r²SCAN+U+rVV10 gives NiFe2Br6Cl2 [P-3, #147] a net magnetization of 0.73 μ_B/atom.